DFT results

| Crystal | Symmetry | Case | Theory | Remark | Result | observed |
|---|---|---|---|---|---|---|
| orthorhombic germanium disulfide | Fdd2 | aluminum-for-germanium substitution, site 8a at 0 0 0 | HSE | - | transition level above valence band (+1/0) 0.43 eV; transition level below conduction band (+1/0) 3.09 eV; transition level above valence band (0/-1) 0.80 eV; transition level below conduction band (0/-1) 2.72 eV | - |
| Sn2Pb2S2TeSe | Pm | - | r²SCAN+rVV10 | - | lowest optical phonon at the zone centre (negative if imaginary) 26.43 cm⁻¹ | - |
| an amorphous solid of 20.0% Na2O, 80.0% SiO2 by moles | - | - | r²SCAN+rVV10 | a learned potential made the glass | harmonic heat capacity (500 K) 1.01 J/(g K); harmonic heat capacity (600 K) 1.06 J/(g K) | - |
| C12H9ClN2O4S | Cc | - | r²SCAN+rVV10 | - | electrons per atom (filled shells, C 2p) 2.8; band centre from the valence band top (filled shells, C 2p) -4.66 eV; electrons per atom (filled shells, H 1s) 0.7; band centre from the valence band top (filled shells, H 1s) -5.91 eV; electrons per atom (filled shells, O 2p) 4.6; band centre from the valence band top (filled shells, O 2p) -3.62 eV | - |
| KLiMnI4 | I-4 | - | HSE | - | sizes of the largest moments within atomic spheres (Mn) 4.56 μB | - |
| (11-20) La6WO12 surface | R-3 | outermost layer La, subsurface O | r²SCAN | - | outer atoms move out from slab middle (La) -0.15 Å | - |
| Li4OBr2 | I4/mmm | +1.5% uniaxial strain along [110] | LAK | - | volume 15.5 Å³ per atom | - |
| tetragonal cesium azide | I4/mcm | - | r²SCAN+rVV10 | - | density 3.46 g/cm³; cohesive energy 4.04 eV/atom | density 3.5 g/cm³ (approximate) |
| BiInSeS2 | P2_1/m | holes in the valence band | r²SCAN+SOC | The undoped crystal's own electrons and holes change the coefficient by 10 μV/K or more up to 10¹⁸ per cm³ at 900 K, and the second set's often at heavier doping and lower temperature too. Those values hang on the gap, and on giving electrons and holes the same relaxation time. r2SCAN usually makes a gap too narrow. HSE06 gives these bands a gap of 1.35 eV | Seebeck coefficient at 900 K (doping 1e+18 per cm³) 516 μV/K; Seebeck coefficient at 900 K (doping 1e+19 per cm³) 585 μV/K; Seebeck coefficient at 900 K (doping 1e+20 per cm³) 390 μV/K; Seebeck coefficient at 900 K (doping 1e+21 per cm³) 193 μV/K | - |
| Zr2SnS6 | P-3m1 | -1.2% biaxial strain in the (0001) plane | r²SCAN+D3(BJ) | - | volume 22.3 Å³ per atom | - |
| Mg3ZnO4 | C2/c | In substituting for Mg (site 2 of 2), 1 in 12 | r²SCAN | doubtful | substitution energy 5.53 eV | - |
| Cu2As2O7 (copper pyroarsenate) | C2/c | - | r²SCAN | - | energy above hull 1 meV/atom; cohesive energy 4.15 eV/atom; density 4.67 g/cm³ | Cu2As2O7 (monoclinic): density 4.67 g/cm³ |
| Pd7Au2 | P-31m | - | r²SCAN | - | resistivity times mean free path along worst axis 8.92 ×10⁻¹⁶ Ω m²; spin polarisation of current 12 % | - |
| Fr2NaPuCl6 | Fm-3m | - | r²SCAN+rVV10 | - | nearest neighbours (Pu–Cl) 2.70 Å; nearest neighbours (Na–Cl) 2.71 Å; nearest neighbours (Fr–Cl) 3.83 Å | - |
| KV6O11 | P2_1 | - | r²SCAN+U | - | theoretical least direct gap slope with log volume 0.85 eV; log moment slope with log volume 0.15; hydrostatic bulk modulus 177 GPa | - |
| RuPtNi2Al4 | P4/mmm | neutral antisite platinum on the aluminum sublattice, 32-atom cell, from the pure elements | r²SCAN+rVV10 | - | defect formation energy 1.13 eV | - |
| Ag5ZnGa4 | C2/m | - | r²SCAN | - | nearest neighbours (Zn–Ga) 2.62 Å; nearest neighbours (Ag–Ga) 2.64 Å | - |
| BaSr2AgCl8 | P-1 | - | HSE | - | theoretical least direct gap 1.62 eV | - |
| BeCdZn2S4 | Cm | - | PET-MAD-S 1.6 (machine-learned potential) | - | lowest optical phonon at the zone centre (negative if imaginary) 57.29 cm⁻¹ | - |
| LaAlO3 (lanthanum aluminate) | Imma | - | HSE | - | lowest optical phonon at the zone centre (negative if imaginary) 29.03 cm⁻¹ | - |
| CaF2(111)/SiS2(100) junction, lattice match 4 | - | - | r²SCAN+rVV10 | - | work of separation 0.108 J/m²; shortest distance across 3.00 Å; interface dipole -0.0240 eV | - |
| Ba2ZnGe2O7 | P-42_1m | - | r²SCAN | - | mean phonon frequency (Ba) 100 cm-1; mean phonon frequency (Zn) 186 cm-1; mean phonon frequency (Ge) 294 cm-1; mean phonon frequency (O) 429 cm-1 | - |
| Mg2CuSn | P21/m | - | r²SCAN | - | shear modulus 26.1 GPa; Young's modulus 68.4 GPa; Poisson ratio 0.31; density 4.90 g/cm³; hydrostatic bulk modulus 57.3 GPa; universal anisotropy index 1.6 | - |
| CsIn2Sb2 | Immm | - | r²SCAN+rVV10 | - | energy of formation -0.40 eV per atom | - |